DFT results

Compound	Space group	System	Theory	DMFT magnetic-ion character of the band-edge states (lesser of the two edge values, 0 if there is no gap or a broad band defines it) [%]
TiPd2Al3	P-3m1	double counting: fixed, bands: pbesol, kelvin: 600	PBEsol+DMFT at 600 K with a fixed double counting	0.00